Calculations on NiPd2Pt (I4/mmm) with DFT-PBE yield a net magnetic moment of 1.93 μB/formula unit.
Calculations on NaBa₄B₁₀O₁₈ClF₂ (P2₁/c, #14) with DFT (r2SCAN) yield a net magnetic moment of 0.00 μB/formula unit.